Simulation summary

| formula | space group | case | theory | longest distance from Rh to its first shell of neighbours [Å] | mean transverse strain [%] |
|---|---|---|---|---|---|
| orthorhombic Al6NiRhCo4 | Imm2, no. 44 | +0.5% axial strain in the [001] direction | PBEsol | 2.876 | -0.141 |